Calculated properties

monoclinic KMnPO3F3 in P21/c by r2SCAN+U => C_V,m at 50 K 35.1 J/(mol K), C_V,m at 100 K 82.8 J/(mol K), C_V,m at 200 K 136.8 J/(mol K), C_V,m at 298 K 165.6 J/(mol K), C_V,m at 600 K 202.5 J/(mol K), C_V,m at 1000 K 215.1 J/(mol K)